Calculated properties

BaScIn2 in P4/mmm, No. 123 / r2SCAN / per-atom electron population of the occupied In(5p) states: 2.6 / DOS-weighted average of E − E_F over occupied In 5p states: -1.94 eV
Sc3TiFe8 in R3m, No. 160 / r2SCAN / per-atom electron population of the occupied Sc(3d) states: 2.0 / DOS-weighted average of E − E_F over occupied Sc 3d states: -1.60 eV / per-atom electron population of the occupied Ti(3d) states: 2.9 / DOS-weighted average of E − E_F over occupied Ti 3d states: -1.58 eV / per-atom electron population of the occupied Fe(3d) states: 6.8 / DOS-weighted average of E − E_F over occupied Fe 3d states: -2.20 eV
Lu2Zn17 in R-3m, No. 166 / r2SCAN / per-atom electron population of the occupied Lu(5d) states: 3.2 / DOS-weighted average of E − E_F over occupied Lu 5d states: -2.36 eV / per-atom electron population of the occupied Lu(4f) states: 14 / DOS-weighted average of E − E_F over occupied Lu 4f states: -5.31 eV / per-atom electron population of the occupied Zn(3d) states: 10 / DOS-weighted average of E − E_F over occupied Zn 3d states: -7.86 eV
TiPd3Pt6 in P21/m / r2SCAN / per-atom electron population of the occupied Ti(3d) states: 2.7 / DOS-weighted average of E − E_F over occupied Ti 3d states: -3.12 eV / per-atom electron population of the occupied Pd(4d) states: 9.3 / DOS-weighted average of E − E_F over occupied Pd 4d states: -2.62 eV / per-atom electron population of the occupied Pt(5d) states: 8.9 / DOS-weighted average of E − E_F over occupied Pt 5d states: -3.47 eV
UO3 in Pm-3m, No. 221 / r2SCAN / per-atom electron population of the occupied U(6d) states: 1.6 / occupied U 6d band center relative to the valence band maximum: -3.26 eV / per-atom electron population of the occupied U(5f) states: 2.4 / occupied U 5f band center relative to the valence band maximum: -2.15 eV / per-atom electron population of the occupied O(2p) states: 4.4 / occupied O 2p band center relative to the valence band maximum: -2.24 eV
Ag2Hg2Te3O12 in P21/c, No. 14 / r2SCAN / per-atom electron population of the occupied Te(5p) states: 1.3 / occupied Te 5p band center relative to the valence band maximum: -6.57 eV / per-atom electron population of the occupied O(2p) states: 5.0 / occupied O 2p band center relative to the valence band maximum: -3.59 eV
La2AgZn3 in Fmmm, No. 69 / r2SCAN / per-atom electron population of the occupied La(5d) states: 2.7 / DOS-weighted average of E − E_F over occupied La 5d states: -1.90 eV / per-atom electron population of the occupied La(4f) states: 0.2 / DOS-weighted average of E − E_F over occupied La 4f states: -1.26 eV / per-atom electron population of the occupied Ag(4d) states: 9.7 / DOS-weighted average of E − E_F over occupied Ag 4d states: -5.21 eV
Sc5Ge4 in C2/m, No. 12 / r2SCAN / per-atom electron population of the occupied Sc(3d) states: 1.9 / DOS-weighted average of E − E_F over occupied Sc 3d states: -1.75 eV / per-atom electron population of the occupied Ge(4s) states: 1.4 / DOS-weighted average of E − E_F over occupied Ge 4s states: -8.90 eV / per-atom electron population of the occupied Ge(4p) states: 3.2 / DOS-weighted average of E − E_F over occupied Ge 4p states: -2.89 eV
LaFe2Ni3 in P6/mmm, No. 191 / r2SCAN / per-atom electron population of the occupied Ni(3d) states: 8.8 / DOS-weighted average of E − E_F over occupied Ni 3d states: -2.36 eV
Ti6BiSb in Amm2, No. 38 / r2SCAN / per-atom electron population of the occupied Sb(5s) states: 1.5 / DOS-weighted average of E − E_F over occupied Sb 5s states: -10.71 eV / per-atom electron population of the occupied Sb(5p) states: 3.8 / DOS-weighted average of E − E_F over occupied Sb 5p states: -4.14 eV
CrCoNi3 in P21/m, No. 11 / r2SCAN / per-atom electron population of the occupied Cr(3d) states: 5.1 / DOS-weighted average of E − E_F over occupied Cr 3d states: -2.36 eV / per-atom electron population of the occupied Co(3d) states: 7.7 / DOS-weighted average of E − E_F over occupied Co 3d states: -2.90 eV / per-atom electron population of the occupied Ni(3d) states: 8.8 / DOS-weighted average of E − E_F over occupied Ni 3d states: -2.33 eV
Ce2NpHfN6 in P21/c, No. 14 / r2SCAN / per-atom electron population of the occupied Np(5f) states: 3.8 / occupied Np 5f band center relative to the valence band maximum: -1.22 eV / per-atom electron population of the occupied Hf(5d) states: 2.0 / occupied Hf 5d band center relative to the valence band maximum: -3.01 eV / per-atom electron population of the occupied N(2p) states: 3.8 / occupied N 2p band center relative to the valence band maximum: -2.18 eV
LaNi2SnGe in P4/nmm, No. 129 / r2SCAN / per-atom electron population of the occupied La(5d) states: 2.2 / DOS-weighted average of E − E_F over occupied La 5d states: -2.64 eV / per-atom electron population of the occupied La(4f) states: 0.2 / DOS-weighted average of E − E_F over occupied La 4f states: -1.78 eV / per-atom electron population of the occupied Ni(3d) states: 8.9 / DOS-weighted average of E − E_F over occupied Ni 3d states: -1.83 eV
BaIr3Ge2 in P6/mmm, No. 191 / r2SCAN / per-atom electron population of the occupied Ba(5p) states: 6.0 / DOS-weighted average of E − E_F over occupied Ba 5p states: -12.91 eV / per-atom electron population of the occupied Ir(5d) states: 8.2 / DOS-weighted average of E − E_F over occupied Ir 5d states: -2.68 eV / per-atom electron population of the occupied Ge(4s) states: 1.4 / DOS-weighted average of E − E_F over occupied Ge 4s states: -9.78 eV
In5GaBr6 in C2/m / r2SCAN+rVV10 / per-atom electron population of the occupied Br(4p) states: 5.3 / occupied Br 4p band center relative to the valence band maximum: -3.25 eV
TaS2 in C2/m / r2SCAN+rVV10 / per-atom electron population of the occupied Ta(5d) states: 3.8 / per-atom electron population of the occupied S(3p) states: 4.4 / DOS-weighted average of E − E_F over occupied S 3p states: -3.95 eV
CrPO4 in Imma, No. 74 / r2SCAN+U / per-atom electron population of the occupied Cr(3d) states: 4.0 / occupied Cr 3d band center relative to the valence band maximum: -2.50 eV / per-atom electron population of the occupied P(3p) states: 1.0 / occupied P 3p band center relative to the valence band maximum: -5.97 eV / per-atom electron population of the occupied O(2p) states: 5.0 / occupied O 2p band center relative to the valence band maximum: -3.86 eV
Y2Rh5Sb2 in P4/mmm / r2SCAN / per-atom electron population of the occupied Y(4d) states: 2.0 / DOS-weighted average of E − E_F over occupied Y 4d states: -2.48 eV / per-atom electron population of the occupied Rh(4d) states: 8.4 / DOS-weighted average of E − E_F over occupied Rh 4d states: -2.24 eV / per-atom electron population of the occupied Sb(5s) states: 1.4 / DOS-weighted average of E − E_F over occupied Sb 5s states: -10.70 eV
K3Eu(PO4)2 in P21/m, No. 11 / r2SCAN / per-atom electron population of the occupied P(3p) states: 1.1 / occupied P 3p band center relative to the valence band maximum: -4.77 eV / per-atom electron population of the occupied O(2p) states: 5.0 / occupied O 2p band center relative to the valence band maximum: -2.43 eV
Sc12Ni6Ga in Im-3, No. 204 / r2SCAN / per-atom electron population of the occupied Ga(4p) states: 3.1 / DOS-weighted average of E − E_F over occupied Ga 4p states: -1.71 eV
La3IrTe2 in Fddd, No. 70 / r2SCAN+rVV10 / per-atom electron population of the occupied La(5d) states: 2.1 / DOS-weighted average of E − E_F over occupied La 5d states: -2.76 eV / per-atom electron population of the occupied La(4f) states: 0.2 / DOS-weighted average of E − E_F over occupied La 4f states: -2.39 eV / per-atom electron population of the occupied Ir(5d) states: 8.0 / DOS-weighted average of E − E_F over occupied Ir 5d states: -2.69 eV
BaAg2SnF8 in P2/m, No. 10 / r2SCAN / per-atom electron population of the occupied Sn(5p) states: 0.7 / occupied Sn 5p band center relative to the valence band maximum: -5.96 eV / per-atom electron population of the occupied F(2p) states: 5.7 / occupied F 2p band center relative to the valence band maximum: -4.14 eV
Na5PaTe5 in C2/m / r2SCAN+rVV10 / per-atom electron population of the occupied Pa(6d) states: 2.8 / per-atom electron population of the occupied Pa(5f) states: 1.7 / occupied Pa 5f band center relative to the valence band maximum: -0.85 eV / per-atom electron population of the occupied Te(5s) states: 1.7 / occupied Te 5s band center relative to the valence band maximum: -9.84 eV / per-atom electron population of the occupied Te(5p) states: 4.8
Ba6Pt3Ag in P21/m, No. 11 / r2SCAN / per-atom electron population of the occupied Ba(5p) states: 6.0 / DOS-weighted average of E − E_F over occupied Ba 5p states: -14.14 eV / per-atom electron population of the occupied Pt(5d) states: 9.5 / DOS-weighted average of E − E_F over occupied Pt 5d states: -2.88 eV / per-atom electron population of the occupied Ag(4d) states: 9.9 / DOS-weighted average of E − E_F over occupied Ag 4d states: -4.84 eV